{"formula": "Tb3ONSe2", "sg": "C2/m, no. 12", "case": "Se-site As, Wyckoff 4i, at 0.37 0 0.53 in direct coordinates", "xc": "r²SCAN with HSE06 band edges", "remark": "further charges may be stable", "number of unpaired electrons (q = +1)": 0.00, "number of unpaired electrons (q = 0)": 1, "number of unpaired electrons (q = -1)": 0.00}
{"formula": "PtIn6Ge2O9", "sg": "Fm-3m, no. 225", "case": "Ge-site Sb, at the chemical potential limit most favorable to the defect", "xc": "r²SCAN with HSE06 band edges", "formation energy with the Fermi level at midgap [eV]": 2.84}
{"formula": "CaTa2N4", "sg": "Cmcm, no. 63", "xc": "GW (G0W0 from r²SCAN)", "calculated minimum direct band gap [eV]": 1.58, "quasiparticle residue at the top of the valence band": 0.76, "spectral weight of the quasiparticle peak at the CBM": 0.78, "calculated band gap with SOC [eV]": 1.13, "calculated smallest same-k valence-to-conduction gap with SOC [eV]": 1.58}
{"formula": "wurtzite-stannite Cu2MgSiSe4", "case": "electron carriers", "xc": "r²SCAN+SOC", "maximum power factor divided by relaxation time at 300 K [×10¹⁰ W/(m K² s)]": 6.9, "maximum power factor divided by relaxation time at 600 K [×10¹⁰ W/(m K² s)]": 20, "maximum power factor divided by relaxation time at 900 K [×10¹⁰ W/(m K² s)]": 31}
{"formula": "La4RhSe3", "sg": "Cmmm, no. 65", "xc": "r²SCAN+rVV10", "bulk modulus K [GPa]": 67}
{"formula": "Ca4Ta6O19", "sg": "I23, no. 197", "xc": "DFT-r2SCAN", "remark": "signs depend on the cell's orientation", "r41 Pockels coefficient [pm/V]": 2.55}
{"formula": "Sc3SiC", "sg": "Pm-3m, no. 221", "xc": "DFT-r2SCAN", "Sc 3d contribution to N(EF) in states per eV per Sc atom": 0.72, "Si 3p contribution to N(EF) in states per eV per Si atom": 0.010, "C 2p contribution to N(EF) in states per eV per C atom": 0.029}
{"formula": "MgAu2Zn4", "sg": "P4_2/mnm, no. 136", "xc": "DFT-r2SCAN", "magnesium electric field gradient (Vzz) [×10²¹ V/m²]": 2.42, "Mg quadrupolar asymmetry parameter ηQ": 0.18, "absolute value of eQV_zz/h at the magnesium nucleus [MHz]": 11.6, "highest Mg NQR frequency [MHz]": 3.47, "zinc electric field gradient (Vzz) [×10²¹ V/m²]": 4.58, "Zn quadrupolar asymmetry parameter ηQ": 0.37}
{"formula": "YMgNi", "sg": "Pmma, no. 51", "xc": "DFT-r2SCAN", "first-neighbor distance r(Ni–Ni) [angstrom]": 2.38, "Mg–Ni nearest-neighbor distance [angstrom]": 2.63, "Y–Ni nearest-neighbor distance [angstrom]": 2.88}
{"formula": "Cd4OS3", "sg": "Pmn2_1, no. 31", "case": "[100] axis strained uniaxially by +3%", "xc": "DFT-HSE06", "longest O–X distance (X = first-shell neighbor) [angstrom]": 2.235, "mean transverse normal strain [%]": -1.141}
{"formula": "Sr2ZnCoO2Se2", "sg": "P3m1, no. 156", "case": "600 K", "xc": "DFT-r2SCAN", "frequency at 50% cumulative lattice thermal conductivity [cm^-1]": 62, "frequency at 90% cumulative lattice thermal conductivity [cm^-1]": 137}
{"formula": "CoTiWO6 (0001)", "sg": "P-31c, no. 163", "case": "outermost layer half a plane of Co, subsurface 3 O", "xc": "r²SCAN+U", "height of occupied surface states above the valence-band maximum (VBM) [eV]": 0.26, "half the trace of the surface stress tensor (tensile positive) [N/m]": -2.5}
{"formula": "LaCu2AsP", "sg": "Cmmm, no. 65", "xc": "DFT-PBEsol", "mean density of states in a window of roughly ±0.4 eV centred on EF [states/eV per atom]": 0.356, "total energy with respect to the Cmcm-ordered phase [meV atom⁻¹]": 1.325}
{"formula": "C14H10F2N2", "sg": "P21/c", "xc": "r²SCAN+rVV10", "number of electrons in occupied 2p states per F atom": 5.2, "DOS-weighted average of E − E_VBM over occupied F 2p states [eV]": -6.54}
{"formula": "La3Cu", "sg": "Cmcm, no. 63", "xc": "DFT-r2SCAN", "remark": "metallic, and in good metals electrons carry most of the heat", "K/μ": 2.88, "speed of sound (longitudinal) [km/s]": 2.65, "speed of sound (transverse waves) [km/s]": 1.29, "mean sound velocity vm [km/s]": 1.45, "Debye temperature θD [K]": 138, "glass limit of κ_lat [W m⁻¹ K⁻¹]": 0.30}
{"formula": "GaN channel with an a-Hf0.8B0.2O1.16N0.5 dielectric", "xc": "r²SCAN with hybrid band edges", "remark": "a learned potential made the glass; this method failed a lab check: barrier for electrons", "electron barrier height [eV]": 1.324}